Computed values

Ta3AlC2(0001) on an AlGaN2(010) [wurtzite (10-10)] substrate by r2SCAN+rVV10 -> shortest distance across 2.12 Å, interface dipole 0.629 eV
NiPd2F6 in No. 61 by r2SCAN+U+rVV10 -> volume 11.6 Å³/atom
Na2U2SiO8F2 in No. 141 by r2SCAN shifted to the HSE06 gap with spin–orbit coupling -> refractive index at 589 nm (across c) 1.80, refractive index at 589 nm (along c) 1.68
Ca6Cu3Ge5 in No. 8 by r2SCAN meta-GGA -> mean Bader basin volume (Ca) 14.6 Å³, mean Bader basin volume (Cu) 20.3 Å³, mean Bader basin volume (Ge) 31.9 Å³